Simulation summary

Mg13Cu15Be5 (P3m1); DFT-r2SCAN; volume of the conventional unit cell (33 atoms) 465.0 Å³
CsScO2 (Pna21); r2SCAN+rVV10; volume of the conventional unit cell 329.3 Å³; number of atoms in the cell 16; volume per atom 20.58 Å³
LaP2O4I (P4/mmm); DFT-HSE06; volume of the conventional unit cell (8 atoms) 123.0 Å³
Ca3Ge3H2 (Cmcm); r2SCAN+rVV10; volume of the conventional unit cell (Z = 4) 605.4 Å³